Computed values

- AlCu (space group R-3m): LDA conventional cell volume (hexagonal axes, Z = 3) 77.67 Å³, volume per atom 12.94 Å³
- Tm4Ni3Ga (space group Pmm2): r2SCAN unit cell volume (Z = 1) 156.7 Å³
- BiAg2NaBr6 (space group R3): LDA cell volume (hexagonal axes, Z = 3) 834.5 Å³
- Mg4SeO3 (space group Pm-3m): vdW-DF2 volume of the conventional unit cell 105.9 Å³, number of formula units Z 1